{"compound": "HfCoGe₂", "space_group": "#129", "method": "DFT (r2SCAN)", "G [GPa]": 76, "E-modulus [GPa]": 191}
{"compound": "MgYAuGa", "space_group": "F-43m", "method": "MACE-MPA-0 (machine-learned potential)", "lowest Γ-point phonon frequency excluding acoustic modes (imaginary reported as negative) [1/cm]": 78.51}
{"compound": "MnNi2Ir", "space_group": "I-4m2", "method": "DFT (r2SCAN)", "product of resistivity and electron mean free path along the least favourable axis [×10⁻¹⁶ Ω m²]": 19.3}
{"compound": "TmAlSi", "space_group": "Cmcm", "method": "DFT (r2SCAN)", "compression modulus [GPa]": 99}
{"compound": "Y₅Pd₂Ag", "space_group": "#140", "method": "DFT (r2SCAN)", "mean atomic volume [Å³/atom]": 25.4}
{"compound": "TiPtSi", "space_group": "#186", "method": "DFT (r2SCAN)", "N(E) within ~0.2 eV of EF [states/eV per atom]": 0.316, "VRH shear modulus G [GPa]": 76.21, "modulus of elasticity (Hill average) [GPa]": 199.6, "energy difference ΔE with respect to the Pnma phase [meV per atom]": 72.91, "Poisson's ratio (Voigt–Reuss–Hill average)": 0.310, "polycrystalline longitudinal elastic wave velocity vl [km/s]": 5.321}
{"compound": "lithium yttrium double tungstate (LiYW₂O₈)", "space_group": "#13", "method": "DFT (r2SCAN)", "mean Bader charge on lithium atoms [e]": 0.92, "mean Bader charge on yttrium atoms [e]": 2.33, "mean Bader charge on tungsten atoms [e]": 3.10, "mean Bader charge on oxygen atoms [e]": -1.18}
{"compound": "BiMgCo3O8", "space_group": "R-3m", "method": "r²SCAN+U", "theoretical energy gap [eV]": 0.29}
{"compound": "wurtzite zinc(II) oxide", "system": "complex formed by chlorine at the oxygen position and indium at the zinc position", "method": "hybrid DFT (HSE06)", "association energy (> 0 is attractive) for p-type limit, EF = Ev [eV]": -0.76, "association energy (> 0 is attractive) for EF = Ev + Eg/2 [eV]": -0.76, "association energy (> 0 is attractive) for n-type limit, EF = Ec [eV]": -0.76, "association energy (> 0 is attractive) for neutral pair from neutral constituents [eV]": -0.76}
{"compound": "AgPd₂F₁₁", "space_group": "#72", "method": "r²SCAN+rVV10", "hydrostatic pressure coefficient of the energy gap [meV/GPa]": -1.9, "theoretical change in band gap per unit volumetric strain [eV]": 0.03, "theoretical change in the smallest direct energy gap per unit volumetric strain [eV]": 0.29, "K [GPa]": 18.3}
{"compound": "Sn₄As₂P", "space_group": "#121", "method": "r²SCAN+rVV10", "DOS at the Fermi level [per eV per atom]": 0.53}
{"compound": "PdRh₂Te₂", "space_group": "#72", "method": "DFT (r2SCAN)", "bandgap calculated with spin–orbit coupling (SOC) [eV]": 0.00}
{"compound": "tricopper germanide (Cu₃Ge)", "space_group": "#194", "system": "(101̄1) face, film thickness 12.2 Å", "method": "r²SCAN+rVV10", "surface energy [J/m2]": 1.62}
{"compound": "LaHCl2", "space_group": "R3m", "method": "HSE06+D3", "theoretical Eg^dir [eV]": 5.769}
{"compound": "(111̄)-oriented CaMg₂Zn₁₂GeF₃₂ surface", "space_group": "#5", "method": "r²SCAN+rVV10", "surface energy [J/m2]": 0.68}
{"compound": "Cs2KCd2Cl7", "space_group": "I4/mmm", "method": "r²SCAN+rVV10", "electron band mass [m_0]": 0.48}
{"compound": "lithium iodate (LiIO₃)", "space_group": "#173", "system": "using the r²SCAN-relaxed structure", "method": "r²SCAN with independent particles and HSE06's gap, at 589 nm", "optical index n": 1.96, "birefringence": 0.227, "measured": "refractive index 1.883 (hexagonal, at 633 nm), size of the birefringence 0.1406 (α, single crystal, at 1060 nm)"}
{"compound": "tetragonal perovskite monostrontium ruthenate", "space_group": "#140", "system": "isolated Ta impurity", "method": "DFT (r2SCAN)", "remark": "it replaces Ru", "ΔH_sol at saturation [eV]": -0.01, "volume difference relative to the pure host [Å³ per solute atom]": 4.2}
{"compound": "lithium antimonide (111)/magnesium germanide (111) interface", "method": "r²SCAN+rVV10", "work of interfacial separation [J/m2]": 1.25, "shortest distance across the interface [Å]": 2.68, "interfacial dipole [eV]": -0.418}
{"compound": "(101̄1)-oriented La₃MgBi₅ surface", "space_group": "#193", "system": "Bi termination above La and, on the other side, LaBi termination above Bi", "method": "r²SCAN+rVV10", "average surface energy of the two slab faces [J/m2]": 0.82, "half the trace of the mean surface stress tensor (tensile positive) [N/m]": 0.3}
{"compound": "YScO₂(O₂)", "space_group": "#12", "method": "hybrid DFT (HSE06)", "formation energy per atom [eV/atom]": -3.02}
{"compound": "(0001)-oriented Fe₆Co surface", "space_group": "#166", "system": "film thickness 5.7 Å", "method": "hybrid DFT (HSE06)", "theoretical energy gap [eV]": 0.00}
{"compound": "CoNi₂Pd₃", "space_group": "#59", "method": "DFT (r2SCAN)", "average Bader volume per Co atom [Å^3]": 11.3, "average Bader volume per Ni atom [Å^3]": 11.5, "average Bader volume per Pd atom [Å^3]": 14.9}
{"compound": "thallium selenide iodide (Tl₆SeI₄)", "space_group": "#128", "method": "r²SCAN+rVV10", "one-dimensional rms displacement of Tl atoms at 0 K [Å]": 0.048, "one-dimensional rms displacement of Se atoms at 0 K [Å]": 0.049, "one-dimensional rms displacement of I atoms at 0 K [Å]": 0.051}